Computed values

Sr2TeSe2 (I4/mmm), at 2 GPa | LAK | calculated bandgap 1.22 eV
cubic PtSe2 (No. 227) | GFN1-xTB (tight binding) | calculated bandgap 0.25 eV [measured: PtSe2 (1T, P-3m1): band gap = 0.62 eV (film, bilayer, scanning tunneling spectroscopy)]
monoclinic CsSm5Te8 (No. 12) | hybrid DFT (HSE06) (remark: 4f levels left out) | calculated bandgap 1.52 eV
tetragonal Ag2BiCuSe4 (No. 121) | hybrid DFT (HSE06) | calculated bandgap 0.00 eV